{"compound": "melilite-type Pr2Be2GeO7 (201) surface", "system": "terminated by half a plane of O, with half a plane of O and O beneath", "method": "r²SCAN", "remark": "4f levels left out", "computed surface band gap [eV]": 4.21}
{"compound": "eta-Ti3Cu3O", "method": "r²SCAN", "m(Ti) [μ_B]": 0.25}
{"compound": "Y3MoB7", "space_group": "Cmcm", "method": "r²SCAN", "C11 [GPa]": 331, "C12 [GPa]": 90.2, "C13 [GPa]": 81.0, "C22 [GPa]": 318, "C23 [GPa]": 88.9, "C33 [GPa]": 385}
{"compound": "Sm2Ti2O5S2", "space_group": "I4/mmm", "system": "N on S's site, in the growth that favours it most", "method": "r2SCAN with HSE06 band edges", "remark": "further charges may be stable", "energy of defect formation with the Fermi level at the gap centre [eV]": 2.65}
{"compound": "AuAlGeSe4", "space_group": "I-4", "method": "r²SCAN", "shear modulus (VRH average) [GPa]": 20.79, "Hill-averaged Young's modulus [GPa]": 53.36, "second-order elastic constant C11 [GPa]": 58.41, "second-order elastic constant C12 [GPa]": 27.97, "second-order elastic constant C13 [GPa]": 33.88}
{"compound": "K8O4Br", "space_group": "C2/m", "method": "r²SCAN", "Curie temp. [K]": 26, "magnetic ordering temperature in the mean-field approximation [K]": 57, "T_CW [K]": 55, "bandwidth of the spin-wave dispersion [meV]": 206}
{"compound": "C22H14BrN3", "space_group": "Cc", "method": "r2SCAN+rVV10", "electron effective mass m_n* (density of states) [m₀]": 18, "effective conduction band density of states (300 K) [per cm³]": 1.9e+21, "gap to the next-higher conduction band [eV]": 0.00, "hole effective mass m_p* [m₀]": 16, "m_dh* [m₀]": 8.5, "hole effective density of states (Nv) at 300 K [per cm³]": 6.2e+20}
{"compound": "a-Al2O3/Ta3Y interface", "method": "r2SCAN with HSE06 band edges", "remark": "a learned potential made the glass; doubtful", "Φ_Bp [eV]": 4.94}